## ordered NpAs0.25P0.75 (space group Im-3m)
MACE-MPA-0 (machine-learned potential) results
unit cell volume: 317.4 Å³
number of atoms in the cell: 16
volume per atom: 19.84 Å³

## Hf2Nb2Pd (space group I4/mmm)
r2SCAN results
volume of the conventional unit cell (10 atoms): 186.5 Å³
volume per atom: 18.65 Å³